We ran DFT (r2SCAN) on Sr2PdZn3Ga4 (P-4m2) and found that its elastic constant (C11) is 108 GPa, its elastic constant (C12) is 22.1 GPa, its elastic constant (C13) is 54.2 GPa, its elastic constant (C33) is 93.9 GPa, its elastic constant (C44) is 31.3 GPa and its elastic constant (C66) is 25.4 GPa. When Ca₂Fe₂Ge₂N (C2/m, monoclinic) is calculated with DFT (r2SCAN), the elastic constant (C11) is 168 GPa, the elastic constant (C12) is 32.9 GPa, the elastic constant (C13) is 44.4 GPa, the elastic constant (C22) is 128 GPa, the elastic constant (C23) is 69.7 GPa and the elastic constant (C33) is 126 GPa. We ran DFT (r2SCAN) on Ba3SrTe2O9 (P-3m1) and found that its elastic constant (C11) is 183 GPa, its elastic constant (C12) is 75.5 GPa, its elastic constant (C13) is 73.3 GPa, its elastic constant (C33) is 138 GPa, its elastic constant (C44) is 70.7 GPa and its elastic constant (C14) is -18.1 GPa. When Sc3NiCu2Zn3 (P-62m) is calculated with DFT (r2SCAN), the elastic constant (C11) is 147 GPa, the elastic constant (C12) is 74.1 GPa, the elastic constant (C13) is 94.6 GPa, the elastic constant (C33) is 111 GPa and the elastic constant (C44) is 51.0 GPa. We ran r2SCAN+rVV10 and r2SCAN on SiTe (Cmc21) and found that its elastic constant (C44) is 9.8 GPa, its elastic constant (C55) is 9.3 GPa and its elastic constant (C66) is 25.5 GPa. We ran DFT (r2SCAN) on Dy₃Ir₃Ga₈ (Immm, orthorhombic) and found that its elastic constant (C11) is 201 GPa, its elastic constant (C12) is 72.7 GPa, its elastic constant (C13) is 74.0 GPa, its elastic constant (C22) is 166 GPa, its elastic constant (C23) is 77.9 GPa and its elastic constant (C33) is 192 GPa. We ran DFT (r2SCAN) on MgGa6Al5 (C2/m) and found that its elastic constant (C44) is 17.3 GPa, its elastic constant (C55) is 18.2 GPa, its elastic constant (C66) is 12.2 GPa, its elastic constant (C15) is -3.6 GPa, its elastic constant (C25) is 1.9 GPa and its elastic constant (C35) is -1.4 GPa. We ran r2SCAN+rVV10 on PdN₂F₃ (C2/m, monoclinic) and found that its elastic constant (C46) is -3.5 GPa. When K₄Be₃O₅ (C2/c, monoclinic) is calculated with DFT (r2SCAN), the elastic constant (C11) is 69.7 GPa, the elastic constant (C12) is 13.8 GPa, the elastic constant (C13) is 31.5 GPa, the elastic constant (C22) is 222 GPa, the elastic constant (C23) is 25.4 GPa and the elastic constant (C33) is 77.7 GPa. When WMo (Imma) is calculated with DFT (r2SCAN), the elastic constant (C11) is 524 GPa, the elastic constant (C12) is 185 GPa, the elastic constant (C13) is 185 GPa, the elastic constant (C22) is 481 GPa, the elastic constant (C23) is 224 GPa and the elastic constant (C33) is 480 GPa. When PuOsB2 (Pnma) is calculated with DFT (r2SCAN), the elastic constant (C11) is 352 GPa, the elastic constant (C12) is 105 GPa, the elastic constant (C13) is 157 GPa, the elastic constant (C22) is 433 GPa, the elastic constant (C23) is 137 GPa and the elastic constant (C33) is 397 GPa. When ZnCrSnS₄ (Imma, orthorhombic) is calculated with DFT (r2SCAN), the elastic constant (C11) is 118 GPa, the elastic constant (C12) is 36.8 GPa, the elastic constant (C13) is 57.9 GPa, the elastic constant (C22) is 129 GPa, the elastic constant (C23) is 67.7 GPa and the elastic constant (C33) is 117 GPa.